DFT results

When Al$_{2}$MgSe$_{4}$ (space group No. 82) is calculated with r2SCAN+rVV10, the net moment is 0.00 μB/formula unit. When orthorhombic antiperovskite Ca$_{3}$SiO (space group No. 62) is calculated with r2SCAN+rVV10, the net moment is 0.00 μB/formula unit. We ran DFT (PBEsol) on MnLaC$_{2}$ (space group No. 76) (remark: another spin order may be lower) and found that its net moment is 2.00 μB/formula unit. When FeCl3 (space group P63/mcm) is calculated with r2SCAN+rVV10, the net moment is 0.00 μB/formula unit.